Computed values

rSCAN predicts that tetragonal calcium lead fluoride (CaPbF4) in P4/mmm, no. 123 (remark: doubtful: it includes the strain energy of another functional's geometry) has an excess enthalpy over a mechanical mixture of Fm-3m CaF2 and Fm-3m PbF2 of 20.25 meV atom⁻¹.